{"compound": "FeMnPdNi", "space_group": "Pmmm", "method": "LDA (VWN)", "remark": "another spin order may be lower", "total magnetic moment [μB per formula unit]": 6.57}